Simulation summary

magnesium niobate in C2/m | HSE | volume of the conventional unit cell (Z = 2) 222.5 Å³
ZrHf$_{3}$O$_{8}$ in P1 | MACE-MPA-0 (machine-learned potential) | unit-cell volume 142.8 Å³ | number of atoms in the cell 12 | volume per atom 11.90 Å³
Mg4SnSe2Te3 in R3m | r²SCAN | unit-cell volume (hexagonal axes) 756.8 Å³ | number of formula units Z 3
CdSnCl6 in R-3 | GGA-PBEsol | unit cell volume (hexagonal axes) 583.2 Å³ | number of formula units Z 3
niobium dioxide in C2/m | GGA-PBEsol | conventional cell volume 319.2 Å³ | number of atoms in the cell 24
Au$_{2}$Ni in I4/mmm | EAM (force field) | conventional cell volume 90.30 Å³ | number of formula units Z 2
Cd$_{30}$Hg$_{4}$Te in P3 | r2SCAN+rVV10 | conventional cell volume 794.9 Å³ | number of atoms in the cell 35
Ni3Zn3In2 in Pmm2 | vdW-DF-cx | cell volume V 114.6 Å³ | number of formula units Z 1 | volume per atom 14.33 Å³
AlBiO$_{3}$ in R3m | SevenNet-0 (machine-learned potential) | cell volume (hexagonal axes) 171.8 Å³ | number of atoms in the cell 15
V$_{2}$RbF$_{6}$ in Fm$\bar{3}$m | r2SCAN+U | volume of the unit cell (Z = 4) 526.3 Å³
MoV$_{2}$S$_{4}$Se$_{2}$ in P3m1 | rev-vdW-DF2 | unit-cell volume 168.7 Å³ | number of atoms in the cell 9
AlIn$_{4}$N$_{5}$ in Imm2 | MS-PBEl | unit cell volume 294.1 Å³ | number of atoms in the cell 20 | volume per atom 14.70 Å³
Hg$_{2}$AsF$_{3}$ in R$\bar{3}$m | r2SCAN+rVV10 | volume of the unit cell (hexagonal axes, Z = 6) 812.2 Å³
Cs2LiAlCl6 in P-3m1 | r2SCAN+rVV10 | unit cell volume 261.0 Å³ | number of formula units Z 1
SnTiBa$_{2}$O$_{6}$ in Fm$\bar{3}$m | r²SCAN | unit cell volume 537.0 Å³ | number of atoms in the cell 40 | volume per atom 13.43 Å³
V$_{2}$Ti in I4/mmm | PET-MAD-S 1.6 (machine-learned potential) | unit cell volume 88.20 Å³ | number of atoms in the cell 6 | volume per atom 14.70 Å³
Sr$_{3}$Si$_{5}$ in P$\bar{6}$2m | r2SCAN+D3(BJ) | unit cell volume (8 atoms) 200.6 Å³ | volume per atom 25.07 Å³
Be2Si2SbAs3 in C2 | SevenNet-l3i5 (machine-learned potential) | conventional cell volume 329.5 Å³ | number of formula units Z 2
S1 Sb4 Se1 Te4 in Pm, #6 | SevenNet-l3i5+D3(BJ) (machine-learned potential) | volume of the unit cell (10 atoms) 296.0 Å³
lead(IV) sulfide in Pnnm | rSCAN | cell volume 168.1 Å³ | number of atoms in the cell 6 | volume per atom 28.02 Å³
PbZnP$_{2}$ in I$\bar{4}$2d | r2SCAN+rVV10 | unit cell volume (Z = 4) 377.1 Å³ | volume per atom 23.57 Å³
CuNiO2 in C2/m | r2SCAN+U | unit cell volume (16 atoms) 152.2 Å³ | volume per atom 9.510 Å³
Sr$_{2}$Pd$_{4}$Ge$_{3}$Bi in P$\bar{4}$m2 | r²SCAN | volume of the conventional unit cell (Z = 1) 211.8 Å³
TaZrC$_{2}$ in R$\bar{3}$m | HSE | unit cell volume (hexagonal axes) 142.1 Å³ | number of atoms in the cell 12 | volume per atom 11.85 Å³